Simulation summary

compound	symmetry	case	functional	result
RbYO2	R-3m, rhombohedral	at 300 K	r²SCAN	median mean free path of heat carriers 15 nm; κ-weighted median phonon speed 3.0 km s⁻¹; median heat-carrier lifetime 6.6 ps
Ti3Mo2Ni	P4/mmm, tetragonal	-	r²SCAN	closest Ti–Ni contact distance 2.66 Å; closest Ti–Mo contact distance 2.68 Å